Calculated properties

TeSO4 (C2/c) by r2SCAN+rVV10 => effective mass of holes at 4° to the ab-plane normal 1.5 mₑ, effective hole mass parallel to b 2.9 mₑ, hole effective mass at 4° from the a axis 6.8 mₑ
Ni3Pd13Te2 (No. 123) by r2SCAN+DMFT at 600 K with a fixed double counting => magnetic-ion share of the DMFT DOS at the gap edge where that share is smaller (0 if gapless or if a wide band sets the gap) 0.00 %
YTiAu4 (No. 123) by r2SCAN with spin–orbit coupling => m_orb(Ti) for M ∥ a 0.006 μ_B
Ga2SiSe (No. 122), at 600 K by DFT (r2SCAN) => lattice thermal conductivity along the a axis within a single 100 nm grain 3.4 W/mK, lattice thermal conductivity along the b axis within a single 100 nm grain 3.4 W/mK, κ_L along c in a single 100 nm grain 3.0 W/mK
RbTbZnTe3 (Cmcm) by r2SCAN+rVV10 => average Bader volume per Rb atom 29.0 Å³, average Bader volume per Tb atom 18.0 Å³, average Bader volume per Zn atom 16.4 Å³, average Bader volume per Te atom 46.6 Å³
SrTaF7 (No. 11), O on the F site, site 4f at 0.19 0.08 0.64 by r2SCAN with HSE06 band edges => zero-phonon line (ZPL) for electron capture at q = 0 4.11 eV, reorganisation energy λ for electron capture by a centre of charge 0 2.08 eV, average phonon energy for electron capture in charge state 0 45 meV, lower bound on the HR factor for electron capture at charge 0 46.1, classical energy barrier to non-radiative electron capture by the defect in charge state 0 0.49 eV, emission peak energy for radiative electron capture in charge state 0 2.03 eV
(InxGa1−x)2O3 (x = 0.625) (No. 167), random substitutional alloy by DFT (r2SCAN) => ΔH_mix 41.3 meV/atom, regular-solution coefficient of the mixing energy 0.440 eV per shared site, density ρ 7.00 g/cm^3, relative excess volume V^E/V_Vegard 0.4 %
CsRbHCl (R3m), +0.8% biaxial strain in the (0001) plane by WC => mean atomic volume 34 Å³/atom